Sr12Cu6In (Im-3) by r²SCAN -> color coordinate L* 80, colour parameter a* -2, b* coordinate in CIELAB colour space 10, metric chroma C*ab 10
Zr2CuZn3 (P63/mmc) by r²SCAN -> color coordinate L* 78, colour parameter a* 0.00, b* coordinate in CIELAB colour space 5, metric chroma C*ab 5
CaMg2In5 (I4/mmm) by r²SCAN -> color coordinate L* 92, colour parameter a* 1, b* coordinate in CIELAB colour space 0.00, metric chroma C*ab 1
Ni2MnIn (Fm-3m) by r²SCAN -> color coordinate L* 76, colour parameter a* -3, b* coordinate in CIELAB colour space 15, metric chroma C*ab 16
SrMgCu (C2/m) by r²SCAN -> color coordinate L* 84, colour parameter a* 3, b* coordinate in CIELAB colour space 5, metric chroma C*ab 6
VRhAu (Cmcm) by r²SCAN -> color coordinate L* 83, colour parameter a* 1, b* coordinate in CIELAB colour space 0.00, metric chroma C*ab 1
LaY3Ag4 (P4/mmm) by r²SCAN -> color coordinate L* 72, colour parameter a* 8, b* coordinate in CIELAB colour space 6, metric chroma C*ab 10
Ca4PtIn (C2/c) by r²SCAN -> color coordinate L* 82, colour parameter a* -1, b* coordinate in CIELAB colour space 5, metric chroma C*ab 6
Sr3IrIn3Ge2 (P-62m) by r²SCAN -> color coordinate L* 78, colour parameter a* -3, b* coordinate in CIELAB colour space 9, metric chroma C*ab 10
ZrCo2B2 (I4/mmm) by r²SCAN -> color coordinate L* 80, colour parameter a* 0.00, b* coordinate in CIELAB colour space 10, metric chroma C*ab 10
AgAl7 (P-1) by r²SCAN -> color coordinate L* 93, colour parameter a* -1, b* coordinate in CIELAB colour space -1, metric chroma C*ab 2
Pd5AgGe (P4/mmm) by r²SCAN -> color coordinate L* 80, colour parameter a* 0.00, b* coordinate in CIELAB colour space 4, metric chroma C*ab 4
LaPdBi (P63mc) by r²SCAN+rVV10 -> color coordinate L* 79, colour parameter a* -3, b* coordinate in CIELAB colour space 11, metric chroma C*ab 11
cubic Ti3Sb by r²SCAN -> color coordinate L* 80, colour parameter a* -1, b* coordinate in CIELAB colour space 9, metric chroma C*ab 9